{"formula": "Y2CdSe4", "sg": "Imma", "xc": "r²SCAN+rVV10", "crystal density [g/cc]": 5.39, "energy relative to competing phases [meV/atom]": 70, "atomisation energy per atom [eV/atom]": 4.68}
{"formula": "ZnTc₂Ti₃", "sg": "P3̄m1", "xc": "r²SCAN+rVV10", "crystal density [g/cc]": 7.60, "energy relative to competing phases [meV/atom]": 6, "atomisation energy per atom [eV/atom]": 5.44, "density of states at the Fermi energy [per eV per atom]": 0.65}
{"formula": "amorphous Si80Ba20 oxynitride with 68% N", "xc": "r²SCAN+rVV10", "remark": "a learned potential made the glass", "mass per unit volume [g/cc]": 3.549, "Young's modulus of elasticity [GPa]": 117.823, "average coordination number of the cations": 4.681, "mean bond distance [Å]": 2.096, "formation energy per atom [eV/atom]": -1.723}
{"formula": "Ag₂Mo₃Si₅", "sg": "P4/nmm", "xc": "DFT (r2SCAN)", "crystal density [g/cc]": 7.40, "energy relative to competing phases [meV/atom]": 207, "atomisation energy per atom [eV/atom]": 4.76, "density of states at the Fermi energy [per eV per atom]": 0.53}
{"formula": "FeB₃", "sg": "P6̄m2", "xc": "DFT (r2SCAN)", "crystal density [g/cc]": 4.96, "energy relative to competing phases [meV/atom]": 66, "atomisation energy per atom [eV/atom]": 5.88, "density of states at the Fermi energy [per eV per atom]": 0.31}
{"formula": "NiAs-type iron monoantimonide", "sg": "P6₃/mmc", "expt.": "density 8.05 g/cm³ (hexagonal, X-ray diffraction)", "xc": "DFT (r2SCAN)", "crystal density [g/cc]": 7.99, "energy relative to competing phases [meV/atom]": 90, "atomisation energy per atom [eV/atom]": 3.52, "density of states at the Fermi energy [per eV per atom]": 0.51}
{"formula": "Mo₂Ti₃Si₃", "sg": "P6₃/mcm", "xc": "r²SCAN+rVV10", "crystal density [g/cc]": 5.83, "energy relative to competing phases [meV/atom]": 39, "atomisation energy per atom [eV/atom]": 5.84, "density of states at the Fermi energy [per eV per atom]": 0.43}
{"formula": "MgBaGe", "sg": "P4/nmm", "expt.": "density 4.56 g/cm³ (anti-PbFCl type, from cell volume, X-ray)", "xc": "DFT (r2SCAN)", "crystal density [g/cc]": 4.51, "energy relative to competing phases [meV/atom]": -102, "atomisation energy per atom [eV/atom]": 3.19, "density of states at the Fermi energy [per eV per atom]": 0.08}
{"formula": "a-(HfO₂)₀.₆₆₃(SiO₂)₀.₂₃₂(Al₂O₃)₀.₁₀₅", "xc": "r²SCAN+rVV10", "remark": "a learned potential made the glass", "mass per unit volume [g/cc]": 6.858, "Young's modulus of elasticity [GPa]": 124.634, "average coordination number of the cations": 5.500, "mean bond distance [Å]": 1.988, "formation energy per atom [eV/atom]": -3.449}
{"formula": "dicobalt boride", "sg": "I4/mcm", "expt.": "density 8.048 g/cm³ (X-ray)", "xc": "DFT (r2SCAN)", "crystal density [g/cc]": 8.29, "energy relative to competing phases [meV/atom]": 8, "atomisation energy per atom [eV/atom]": 5.37, "density of states at the Fermi energy [per eV per atom]": 0.40}
{"formula": "WCo₃N₅", "sg": "P3m1", "xc": "DFT (r2SCAN)", "crystal density [g/cc]": 7.65, "energy relative to competing phases [meV/atom]": 122, "atomisation energy per atom [eV/atom]": 5.16, "density of states at the Fermi energy [per eV per atom]": 0.29}
{"formula": "Mg₃PN", "sg": "R3̄c", "xc": "DFT (r2SCAN)", "crystal density [g/cc]": 2.72}
{"formula": "HfYB₄", "sg": "P6/mmm", "case": "2:2 superlattice", "xc": "DFT (r2SCAN)", "crystal density [g/cc]": 7.876, "average nearest-neighbor distance [Å]": 2.101, "length of lattice vector a [Å]": 3.203, "lattice parameter c [Å]": 14.74, "average nearest-neighbor distance around Y (CN = 12) [Å]": 2.701, "average nearest-neighbor distance around Hf (CN = 12) [Å]": 2.524}
{"formula": "a-Hf₀.₃₄Al₀.₃₁Si₀.₂₉La₀.₀₆O₁.₄₈N₀.₂₂", "xc": "r²SCAN+rVV10", "remark": "a learned potential made the glass", "volumetric mass density [g/cc]": 5.52}
{"formula": "Cu₄SiAsSe₄", "sg": "I4̄", "xc": "DFT (PBEsol)", "crystal density [g/cc]": 5.62, "energy relative to competing phases [meV/atom]": 97, "density of states at the Fermi energy [per eV per atom]": 0.55}
{"formula": "Y2SnSe", "sg": "Cmcm", "xc": "DFT (r2SCAN)", "crystal density [g/cc]": 6.02, "energy relative to competing phases [meV/atom]": 49, "atomisation energy per atom [eV/atom]": 4.94, "density of states at the Fermi energy [per eV per atom]": 0.45}